With PBEsol, we obtain for ordered ScTa0.5Nb0.5O4 [Pnc2] ((001) in-plane biaxial strain of +2.4%, no out-of-plane cell relaxation) a calculated E_g of 2.8 eV.
With Meep, on r2SCAN, we obtain for Fe8Co2Ga [C2/m] (gap: HSE06) a two-pitch best-focus delta of the mask of 9.5 nm and an image contrast of the mask's dense lines of 95.8 %.